Crystal & Symmetry & Method & Result \\
\hline
Sc$_{5}$BiSb$_{3}$Te & Cmcm, no. 63 & r2SCAN meta-GGA & unit cell volume 1034 Å³; number of atoms in the cell 40 \\
hcp Al & - & vdW-DF-C09 & unit cell volume 33.15 Å³; number of atoms in the cell 2 \\
Ga$_{7}$AlS$_{8}$ & P3m1, no. 156 & r2SCAN+D3(BJ) & unit cell volume 344.8 Å³; number of formula units Z 1 \\
beta-NaFeO2-type MgSiN$_{2}$ & - & PET-OMat-S (machine-learned potential) & unit cell volume 173.7 Å³; number of formula units Z 4; volume per atom 10.85 Å³ \\
Rh$_{3}$SbTe$_{5}$ & Pnma, no. 62 & r2SCAN+rVV10 & unit cell volume 854.3 Å³; number of atoms in the cell 36 \\
YNiGe$_{2}$ & Cmcm, no. 63 & DFT (PBEsol) & unit cell volume 276.3 Å³; number of atoms in the cell 16 \\
Cu$_{2}$Co$_{5}$O$_{8}$ & P-3m1, no. 164 & r2SCAN+U & unit cell volume (Z = 1) 155.1 Å³ \\
InGaSe$_{2}$ & Cc, no. 9 & DFT (PBEsol) & unit cell volume 413.8 Å³; number of formula units Z 4 \\
Cd$_{3}$O$_{2}$S & P-3m1, no. 164 & DFT (PBEsol) & unit cell volume (Z = 1) 90.68 Å³ \\
Ba2BiTaO6 & C2/m & DFT (PBE) & unit cell volume (20 atoms) 322.4 Å³; volume per atom 16.12 Å³ \\
TiGe2 & P6222 & DFT (PBEsol) & unit cell volume (9 atoms) 139.3 Å³; volume per atom 15.48 Å³ \\
Bi$_{2}$SeS$_{2}$ & R3m, no. 160 & r2SCAN+D4 & unit cell volume (hexagonal axes, Z = 3) 409.5 Å³ \\
Cu3HgSe4 & P-43m & r2SCAN meta-GGA & unit cell volume 177.2 Å³; number of atoms in the cell 8 \\
AgAlSnSe$_{4}$ & I-4, no. 82 & r2SCAN meta-GGA & unit cell volume (Z = 2) 384.4 Å³ \\
TaO2 & I41/amd & DFT (PBEsol) & unit cell volume 140.0 Å³; number of atoms in the cell 12 \\
Sr6Ag3Al2Sn & C2 & MACE-MPA-0 (machine-learned potential) & unit cell volume (24 atoms) 804.5 Å³; volume per atom 33.52 Å³ \\
Bi$_{2}$Ti$_{2}$O$_{7}$ & P2$_{1}$2$_{1}$2$_{1}$, no. 19 & r2SCAN+rVV10 & unit cell volume (44 atoms) 564.1 Å³ \\
rhombohedral Sb & - & DFT (PBE) & unit cell volume (hexagonal axes, 6 atoms) 190.6 Å³ \\
Sc2NiGe & Pnma & DFT (PBE) & unit cell volume (16 atoms) 297.1 Å³ \\
Zn$_{3}$P$_{2}$S$_{8}$ & P-4n2, no. 118 & r2SCAN+D4 & unit cell volume (26 atoms) 546.8 Å³; volume per atom 21.03 Å³ \\
Nb$_{2}$RhAu$_{2}$ & Immm, no. 71 & SevenNet-l3i5 (machine-learned potential) & unit cell volume (Z = 2) 173.1 Å³ \\
FeRhPt & P4/nmm, no. 129 & DFT (PBEsol) & unit cell volume (Z = 2) 80.12 Å³ \\
Pb$_{2}$SeTe & R-3m, no. 166 & DFT (PBEsol) & unit cell volume (hexagonal axes) 369.6 Å³; number of formula units Z 3; volume per atom 30.80 Å³ \\
ordered Ge$_{0.375}$Si$_{0.625}$ & I-42m, no. 121 & GFN1-xTB (tight binding) & unit cell volume (16 atoms) 365.4 Å³; volume per atom 22.83 Å³ \\